Within a dielectric-dependent hybrid + spin-orbit coupling, the SrSn$_{0.75}$Ge$_{0.25}$O$_{3}$/LaAlO$_{3}$ interface, coherently strained to (001)-oriented NdGaO$_{3}$ (remark: this method failed a lab check: barrier for electrons) is found to have a conduction band discontinuity ΔE$_{c}$ (positive if higher in LaAlO$_{3}$) of 1.67 eV.

Within a dielectric-dependent hybrid + spin-orbit coupling, the PbZr$_{0.25}$Ti$_{0.75}$O$_{3}$/CaSnO$_{3}$ interface, coherently strained to (001)-oriented SrTiO$_{3}$ (remark: this method failed a lab check: barrier for electrons) is found to have a conduction band discontinuity ΔE$_{c}$ (positive if higher in CaSnO$_{3}$) of 0.765 eV.